Calculated properties

Ca$_{2}$CdAs$_{2}$ (Cmc2$_{1}$), conduction electrons / r²SCAN with spin–orbit coupling / highest power factor over relaxation time (with a coefficient of at least 100 microvolt per K, 300 K): 7.1 ×10¹⁰ W/(m K² s)
Ba$_{2}$RhPdGa (100) surface (P4/nmm), 8.9 Å film / PBEsol+DMFT / calculated band gap: 0.00 eV
Ge$_{2}$As$_{2}$Te$_{5}$ (P-3m1), conduction electrons / r²SCAN with spin–orbit coupling (remark: The undoped crystal's own electrons and holes change the coefficient by 10 μV/K or more up to 10¹⁸ per cm³ at 300 K, up to 10¹⁹ at 600 K and up to 10²⁰ at 900 K, and the second set's often at heavier doping and lower temperature too. Those values, of which some even have their sign reversed, hang on the gap, and on giving electrons and holes the same relaxation time. r2SCAN usually makes a gap too narrow. HSE06 gives these bands a gap of 0.37 eV) / Seebeck coefficient at 600 K (doping 1e+18 per cm³): 13 μV/K / Seebeck coefficient at 600 K (doping 1e+19 per cm³): -121 μV/K / Seebeck coefficient at 600 K (doping 1e+20 per cm³): -200 μV/K / Seebeck coefficient at 600 K (doping 1e+21 per cm³): -103 μV/K
FeAl2Ge (Pmma) / r2SCAN / largest atomic moment: 1.03 μB / magnetisation: 0.00 T / size of the spin polarisation at Fermi level: 33 %
GaAlB$_{2}$P$_{4}$ (Amm2), -1% biaxial strain in the (001) plane / HSE06 / volume: 15.5 Å³ per atom
Fr$_{2}$Li$_{2}$P$_{2}$Se$_{6}$ (C2/m) / r²SCAN+rVV10 / field gradient Vzz (Fr): 18.6 ×10²¹ V/m² / field gradient's asymmetry (Fr): 0.30 / field gradient Vzz (Li): 0.157 ×10²¹ V/m² / field gradient's asymmetry (Li): 0.80 / quadrupole coupling size (Li): 0.152 MHz / highest NQR line (Li): 0.084 MHz
AuZnIn$_{4}$ (P4/mmm) / r2SCAN / permittivity at 633 nm (ε1): -34 / permittivity at 633 nm (ε2): 30
MnTiWO$_{6}$ (P-31c) / r²SCAN+U / largest spin moment within a sphere: 4.28 μB / mean spin splitting in the top 1 eV of filled states: 0.006 eV / mean spin splitting in the bottom 1 eV of empty states: 0.006 eV / best other order less best altermagnet: 1.5 meV per magnetic atom
Al$_{2}$HfO$_{5}$ glass, N$_{i}$ center, mean over sites, Fermi level at the valence band's top, against N2 molecules / r2SCAN (remark: the same calculation in HSE06 failed its lab check; a learned potential made the glass) / formation energy (charge +1): 2.70 eV / formation energy (charge 0): 3.74 eV / formation energy (charge -1): 5.32 eV / formation energy (charge -2): 7.87 eV / formation energy (charge -3): 9.96 eV
CuNi$_{3}$V$_{4}$Te$_{8}$ (Pm) / r²SCAN+rVV10 (remark: the magnetic order is undecided) / magnetic moment: 0.33 μB per atom
CaMgAuIn (C2/m) / r2SCAN / states at the Fermi level: 0.41 per eV per atom
N$_{2}$TeSe$_{2}$ (C2/m) / r²SCAN+rVV10 / shear modulus: 7.9 GPa / Young's modulus: 20.0 GPa / Poisson ratio: 0.27 / density: 4.03 g/cm³ / hydrostatic bulk modulus: 9.3 GPa / universal anisotropy index: 10
Sr3Ga2P4 (C2/c), electrons / r²SCAN with spin–orbit coupling / Seebeck coefficient at 300 K (doping 1e+18 per cm³): -495 μV/K / Seebeck coefficient at 300 K (doping 1e+19 per cm³): -304 μV/K / Seebeck coefficient at 300 K (doping 1e+20 per cm³): -161 μV/K / Seebeck coefficient at 300 K (doping 1e+21 per cm³): -76 μV/K
junction between Zn$_{x}$Mg$_{1-x}$Se (x = 0.4375) and CdS, (001) orientation, at the in-plane lattice constant of InP / HSE06 with spin–orbit coupling / electron barrier from the first layer into the second: -0.920 eV / hole barrier from the first layer into the second: 0.169 eV / calculated first layer's gap: 2.843 eV / calculated second layer's gap: 2.092 eV
HgZn2Te3 (Cc) / strained cells' stresses (r²SCAN+rVV10) / longitudinal modulus, as AMSET was given it: 77 GPa
Sn$_{5}$Bi (P6/mmm) / r2SCAN / states at the Fermi level per eV per atom of its element (Sn 5s): 0.078 / states at the Fermi level per eV per atom of its element (Sn 5p): 0.35 / states at the Fermi level per eV per atom of its element (Bi 6s): 0.040 / states at the Fermi level per eV per atom of its element (Bi 6p): 0.34
murdochite-type Mg$_{6}$MnO$_{8}$ / r²SCAN+U / energy above hull: 0.0 meV/atom / density: 3.73 g/cm³
SmAg2Ge2 (I4/mmm) / r2SCAN / interband ε2 (0.5 eV): 28 / interband ε2 (0.75 eV): 34 / interband ε2 (1 eV): 42 / interband ε2 (1.25 eV): 28 / interband ε2 (1.5 eV): 20 / interband ε2 (2 eV): 13
alpha-rhombohedral B / r2SCAN / percent change of axes for 1 percent of volume (a): 0.35 / percent change of axes for 1 percent of volume (c): 0.29
CsTlO$_{2}$ (R-3m) / r2SCAN / vibrational free energy (50 K): 36 meV/atom / vibrational free energy (100 K): 31 meV/atom / vibrational free energy (200 K): 11 meV/atom / vibrational free energy (298 K): -19 meV/atom / vibrational free energy (600 K): -152 meV/atom / vibrational free energy (1000 K): -387 meV/atom
TiIrAu (Cmcm) / r2SCAN / states at Fermi level with spin-orbit coupling: 0.40 per eV per atom
Pt$_{5}$TlSi (P4/mmm) / r2SCAN / resistivity at 300 K (a): 16 μΩ cm / resistivity at 300 K (c): 24 μΩ cm
S2N2 (P21/c) / HSE06 / calculated least direct gap: 3.89 eV
antifluorite Li2Se (Fm-3m) / r2SCAN / isochoric specific heat at 298 K: 0.701 J/(g K)